Calculated properties

La3NiAl5 (P-62m)
functional: DFT-r2SCAN
D(E$_F$): 0.54 per eV per atom

KAg2NpBr8 (P-1)
functional: r2SCAN+U
D(E$_F$): 0.16 per eV per atom

AlRu$_3$Y$_3$ (Cmcm)
functional: DFT-r2SCAN
D(E$_F$): 0.65 per eV per atom

Cu$_4$HfPt (F$\bar{4}$3m)
functional: DFT-r2SCAN
D(E$_F$): 0.31 per eV per atom

Sc2Mg3Ni2 (Cmmm)
functional: DFT-r2SCAN
D(E$_F$): 0.50 per eV per atom

Pt$_9$RhSn$_2$ (P4/mmm)
functional: DFT-r2SCAN
D(E$_F$): 0.90 per eV per atom

Ir$_4$PdSc$_5$ (P4/mmm)
functional: DFT-r2SCAN
D(E$_F$): 0.27 per eV per atom

La3Ag3In8 (Immm)
functional: DFT-r2SCAN
D(E$_F$): 0.22 per eV per atom

Mo$_2$N$_3$ (Cm)
functional: DFT-r2SCAN
D(E$_F$): 0.035 per eV per atom

ScPtZn2 (Fm-3m)
functional: DFT-r2SCAN
D(E$_F$): 0.32 per eV per atom

CoI$_2$La$_4$Pd (P2/m)
functional: r2SCAN+rVV10
D(E$_F$): 0.61 per eV per atom

FeRh$_4$SiZn$_2$ (P4/mmm)
functional: DFT-r2SCAN
D(E$_F$): 0.16 per eV per atom

AuLa$_3$Rh$_8$ (R$\bar{3}$m)
functional: DFT-r2SCAN
D(E$_F$): 0.69 per eV per atom

AsCo$_6$Mn$_5$ (Immm)
functional: DFT-r2SCAN
D(E$_F$): 0.57 per eV per atom

Ta4NiGe (I422)
functional: DFT-r2SCAN
D(E$_F$): 0.47 per eV per atom

Pd$_2$RhTe$_6$ (C2/m)
functional: r2SCAN+rVV10
D(E$_F$): 0.40 per eV per atom

CaCuGa (Imm2)
functional: DFT-r2SCAN
D(E$_F$): 0.49 per eV per atom

Pd$_5$V (Amm2)
functional: DFT-r2SCAN
D(E$_F$): 0.89 per eV per atom

AgAu$_2$Sc (Pmmn)
functional: DFT-r2SCAN
D(E$_F$): 0.44 per eV per atom

Cu$_9$LaSc$_2$ (P6$_3$/mmc)
functional: DFT-r2SCAN
D(E$_F$): 0.70 per eV per atom

Hf3Ni4Ge4 (Immm)
functional: DFT-r2SCAN
D(E$_F$): 0.30 per eV per atom

L12 AuCu$_3$ (Pm$\bar{3}$m)
functional: DFT-r2SCAN
D(E$_F$): 0.26 per eV per atom

strontium cobaltate (SrCoO$_3$) (Cmc2$_1$)
functional: r2SCAN+U
D(E$_F$): 0.099 per eV per atom

NTiZnZr$_2$ (P4/mmm)
functional: DFT-r2SCAN
D(E$_F$): 0.41 per eV per atom

CeIr2Sn2 (P4/nmm)
functional: DFT-r2SCAN
D(E$_F$): 0.53 per eV per atom

HfSnTi (P4/nmm)
functional: DFT-r2SCAN
D(E$_F$): 0.49 per eV per atom

CaGe$_2$Mg$_3$ (C2/m)
functional: DFT-r2SCAN
D(E$_F$): 0.26 per eV per atom

SSc$_6$Se$_2$Te$_3$ (C2/m)
functional: DFT-r2SCAN
D(E$_F$): 0.13 per eV per atom

Y5AuSe4 (I4/m)
functional: DFT-r2SCAN
D(E$_F$): 0.27 per eV per atom

Ag$_3$AlAu$_4$ (P4/mmm)
functional: DFT-r2SCAN
D(E$_F$): 0.25 per eV per atom

AuNi$_3$Zr$_8$ (C222)
functional: DFT-r2SCAN
D(E$_F$): 0.92 per eV per atom

CaLaGaGe (Amm2)
functional: DFT-r2SCAN
D(E$_F$): 0.38 per eV per atom